crystal; space group; theory; constant-volume heat capacity at 50 K [J/(mol K)]; constant-volume heat capacity at 100 K [J/(mol K)]; constant-volume heat capacity at 200 K [J/(mol K)]; constant-volume heat capacity at 298 K [J/(mol K)]; constant-volume heat capacity at 600 K [J/(mol K)]; constant-volume heat capacity at 1000 K [J/(mol K)]
Cu2Sc2O5; Pna21; DFT-r2SCAN; 20.7; 64.8; 138.6; 175.5; 210.6; 218.7
Rb2CoF6; Fm-3m, #225; r2SCAN+U; 63.9; 109.8; 162.9; 189.0; 213.3; 220.5
Cs3InO3; P21/c, #14; r2SCAN+rVV10; 74.9; 114.1; 145.6; 158.2; 170.1; 172.9
BaAuGa; P213; DFT-r2SCAN; 42.6; 61.8; 70.8; 72.9; 74.4; 74.7
BaZn2Si2; I4/mmm, #139; DFT-r2SCAN; 38.5; 79.0; 108.5; 116.5; 122.5; 124.0
CuFeF6; R-3, #148; r2SCAN+U; 22.4; 72.0; 136.0; 164.0; 189.6; 196.0
Cs2LiAl3F12; R-3m, #166; DFT-r2SCAN; 79; 166; 293; 358; 421; 439
SrMg5P4; P-3m1; DFT-r2SCAN; 41; 118; 198; 224; 243; 247
AgCu2NbSe4; P-42m, #111; r2SCAN+rVV10; 68.0; 132.8; 176.8; 188.8; 196.8; 198.4
LaNbO4; I41/a, #88; DFT-r2SCAN; 22.8; 56.4; 96.0; 117.0; 139.2; 145.8
Co2NbSn; Fm-3m; DFT-r2SCAN; 22.0; 61.2; 87.2; 94.0; 98.4; 99.2
MgCr5S8; I-4m2, #119; DFT-r2SCAN; 42; 143; 265; 307; 337; 344